Computed values

With r²SCAN, we obtain for Cr3Pt (Pm-3n) a partial DOS of Cr 3d states at E_F per eV and Cr atom of 0.61 and a partial DOS of Pt 5d states at E_F per eV and Pt atom of 0.23.
With r²SCAN, we obtain for Sc2IrAuC (P4/mmm) a partial DOS of Sc 3d states at E_F per eV and Sc atom of 0.34, a partial DOS of Ir 5d states at E_F per eV and Ir atom of 0.25, a partial DOS of Au 5d states at E_F per eV and Au atom of 0.044 and a partial DOS of C 2p states at E_F per eV and C atom of 0.058.
With r²SCAN, we obtain for hexagonal intermetallic Ti3Pt2Ga3 (P-62m) a partial DOS of Ti 3d states at E_F per eV and Ti atom of 0.64, a partial DOS of Pt 5d states at E_F per eV and Pt atom of 0.23, a partial DOS of Ga 4s states at E_F per eV and Ga atom of 0.037 and a partial DOS of Ga 4p states at E_F per eV and Ga atom of 0.16.
Calculations on tetragonal intermetallic Pd4Pt5Al4 (I4/m) with r²SCAN yield a partial DOS of Pd 4d states at E_F per eV and Pd atom of 0.29, a partial DOS of Pt 5d states at E_F per eV and Pt atom of 0.27 and a partial DOS of Al 3p states at E_F per eV and Al atom of 0.27.